DFT results

1. Ti6C3P in P2_1/m: r2SCAN meta-GGA shortest Ti–C distance 2.09 Å, shortest Ti–P distance 2.46 Å
2. Cs3GaSe3 in C2/m: r2SCAN+rVV10 shortest Ga–Se distance 2.38 Å, shortest Cs–Se distance 3.49 Å
3. Ta2CoNiIr2Zn2 in P-4m2: r2SCAN meta-GGA shortest Ta–Co distance 2.63 Å, shortest Ta–Ir distance 2.63 Å, shortest Co–Zn distance 2.64 Å, shortest Ir–Zn distance 2.64 Å, shortest Ni–Zn distance 2.64 Å
4. V2NiIr9 in P4/mmm: r2SCAN meta-GGA shortest V–Ir distance 2.62 Å, distance between nearest iridium atoms 2.67 Å, shortest Ni–Ir distance 2.69 Å
5. Ba2Cu3P4 in Ibam: r2SCAN meta-GGA distance between nearest phosphorus atoms 2.25 Å, shortest Cu–P distance 2.32 Å, shortest Ba–P distance 3.19 Å
6. CeAg2HgCl8 in P2/m: r2SCAN+rVV10 shortest Hg–Cl distance 2.44 Å, shortest Ce–Cl distance 2.60 Å, shortest Ag–Cl distance 2.69 Å
7. Na2SrPbF6 in R3: r2SCAN meta-GGA shortest Na–F distance 2.22 Å, shortest Pb–F distance 2.43 Å, shortest Sr–F distance 2.43 Å
8. Sr2YPt4Ge3 in P-4m2: r2SCAN meta-GGA shortest Pt–Ge distance 2.47 Å, shortest Y–Pt distance 2.79 Å, shortest Sr–Pt distance 3.34 Å
9. ordered Hg0.5Cd1.5AsBr in Pmma: r2SCAN+rVV10 shortest Hg–As distance 2.51 Å, shortest Cd–As distance 2.54 Å, shortest Cd–Br distance 2.77 Å
10. Tl2Cr2O7 in P-1: r2SCAN meta-GGA shortest Cr–O distance 1.61 Å, shortest Tl–O distance 2.71 Å
11. C11H18N4O5SZn in P-1: r2SCAN+rVV10 shortest Zn–O distance 1.95 Å
12. Y6RuCu5 in Cmmm: r2SCAN meta-GGA shortest Y–Cu distance 2.95 Å, shortest Y–Ru distance 2.95 Å